We ran r2SCAN+rVV10 on Cs<sub>2</sub>CuAlCl<sub>6</sub> (No. 121) and found that its total magnetic moment is 0.00 μB/formula unit.

We ran GGA-PBE on LaCrGa (P21/c) and found that its magnetic moment per formula unit is 0.00 μB.

We ran r2SCAN meta-GGA on Pb<sub>3</sub>Gd<sub>8</sub>O<sub>8</sub> (No. 12) and found that its total magnetic moment is 0.00 μB per formula unit.

When PbO<sub>2</sub> (No. 2) is calculated with GGA-PBEsol, the total magnetic moment is 0.00 μB/formula unit.

We ran DFT-LDA on Sr<sub>4</sub>ZrTiMn<sub>2</sub>O<sub>12</sub> (No. 139) (remark: not the ground state) and found that its total spin moment is 6.0 μB per formula unit.

When HfTaB<sub>2</sub>C (No. 160) is calculated with r2SCAN meta-GGA, the magnetic moment is 0.00 μB per formula unit.

We ran r2SCAN+rVV10 on CsCe(BO3)(CO3) (P2/c) and found that its magnetic moment per formula unit is 0.00 μB.

When Y<sub>2</sub>SbO<sub>5</sub> (No. 4) is calculated with r2SCAN+rVV10, the net magnetic moment per f.u. is 0.00 Bohr magnetons.